C30H32N2 (space group P-1, no. 2)
functional: r2SCAN+rVV10
unit cell volume (Z = 1): 564.5 Å³

Zr2CN (space group Pmmm, no. 47)
functional: SevenNet-0 (machine-learned potential)
unit cell volume (4 atoms): 51.02 Å³

Pd3Cu2 (space group P4/mmm, no. 123)
functional: DFT (PBEsol)
unit cell volume: 133.3 Å³
number of formula units Z: 2

Ni6AlAs (space group P4/mmm, no. 123)
functional: r2SCAN meta-GGA
unit cell volume (Z = 1): 88.20 Å³

NaTaF6 (space group Fm-3m)
functional: PET-MAD-S 1.6 (machine-learned potential)
unit cell volume: 578.8 Å³
number of formula units Z: 4

In3Si6N11 (space group P4bm, no. 100)
functional: DFT (PBEsol)
unit cell volume: 463.6 Å³
number of formula units Z: 2

BiSi3 (space group Im-3m, no. 229)
functional: WC
unit cell volume (Z = 2): 164.7 Å³

TaNbOs8 (space group Amm2)
functional: r2SCAN meta-GGA
unit cell volume: 296.6 Å³
number of formula units Z: 2